Computed values

HZO [Pc] was studied in MACE-MPA-0+D3(BJ) (machine-learned potential), where its volume of the unit cell (12 atoms) equals 136.2 Å³.
copper(I) telluride [C2/m] was studied in r2SCAN+rVV10, where its volume of the unit cell (Z = 4) equals 224.8 Å³.
AlGaN2 [Pca21] was studied in GGA-PBE, where its volume of the unit cell (16 atoms) equals 179.0 Å³ and its volume per atom equals 11.19 Å³.
Within r²SCAN, TaSi6CGe6 [R3m] is found to have a volume of the unit cell (hexagonal axes) of 840.5 Å³, a number of formula units Z of 3 and a volume per atom of 20.01 Å³.
Within SevenNet-l3i5 (machine-learned potential), NaLiNb2O6 [R3] is found to have a volume of the unit cell (hexagonal axes) of 376.4 Å³, a number of formula units Z of 3 and a volume per atom of 12.55 Å³.
chrome carbide [Cmcm] was studied in GGA-PBEsol, where its volume of the unit cell (20 atoms) equals 173.5 Å³.
BaCr2Te4 [P-1] was studied in r²SCAN, where its volume of the unit cell (56 atoms) equals 1788 Å³ and its volume per atom equals 31.93 Å³.
BaCaBiTaO6 [Cm] was studied in HSE, where its volume of the unit cell (20 atoms) equals 297.1 Å³.
Within PET-OMat-S (machine-learned potential), zinc-blende GaBi [F-43m] is found to have a volume of the unit cell (8 atoms) of 271.1 Å³.
Within r²SCAN, Au2In2Bi [P63/mmc] is found to have a volume of the unit cell of 246.6 Å³, a number of atoms in the cell of 10 and a volume per atom of 24.66 Å³.
Within r²SCAN, Ba2SrNbO6 [C2/m] is found to have a volume of the unit cell of 328.0 Å³ and a number of atoms in the cell of 20.
Within r2SCAN+rVV10, Sr8P5I [I-4] is found to have a volume of the unit cell (28 atoms) of 817.3 Å³.
aluminum [Fm-3m] was studied in r²SCAN, where its volume of the unit cell equals 63.79 Å³ and its number of atoms in the cell equals 4.
Cs2BaSn2Te4 [C2/m] was studied in r²SCAN, where its volume of the unit cell equals 777.1 Å³ and its number of formula units Z equals 2.
Within GGA-PBEsol, CaAg3Ga2 [P6/mmm] is found to have a volume of the unit cell (Z = 1) of 116.1 Å³.
Within GGA-PBEsol, PdNiSi [F-43m] is found to have a volume of the unit cell (12 atoms) of 169.2 Å³ and a volume per atom of 14.10 Å³.